DFT results

Compound  Symmetry  Functional  Result
berlinite (AlPO4)  P3221  PBE+D3(BJ)  unit cell volume 226.5 Å³; number of atoms in the cell 18
Hf3AlN2  Immm  DFT (PBEsol)  unit cell volume (12 atoms) 174.1 Å³
Ni3S2  R32  DFT-LDA  unit-cell volume (hexagonal axes, Z = 3) 186.1 Å³; volume per atom 12.40 Å³
HfSn2S2Se4  P3m1  r2SCAN+D3(BJ)  unit cell volume 223.8 Å³; number of atoms in the cell 9